{"compound": "MnFe2Ni", "space_group": "R-3m, #166", "method": "LDA (VWN)", "remark": "doubtful", "density of electronic states g(E) within roughly 0.2 eV on either side of the Fermi level [states/eV per atom]": 1.427, "average Fermi velocity [10⁵ m/s]": 2.461, "degree of spin polarisation around EF [%]": -11.81, "highest spin magnetic moment among all atomic sites [μ_B]": 2.255}
{"compound": "Rh3SnH", "space_group": "Pm-3m, #221", "method": "r2SCAN", "Rh 4d projected DOS at the Fermi level (states/eV per Rh atom)": 0.65, "Sn 5s projected DOS at the Fermi level (states/eV per Sn atom)": 0.18, "Sn 5p projected DOS at the Fermi level (states/eV per Sn atom)": 0.19, "H 1s projected DOS at the Fermi level (states/eV per H atom)": 0.051}
{"compound": "Sc3MgZr2", "space_group": "P4/mmm, #123", "method": "r2SCAN", "bulk modulus B [GPa]": 61}
{"compound": "Y5Sb2", "space_group": "C2/c, #15", "method": "r2SCAN+rVV10", "magnitude of ms(Y) with SOC [μ_B]": 0.22, "spin contribution to the total magnetic moment with SOC [μB per formula unit]": 2.55}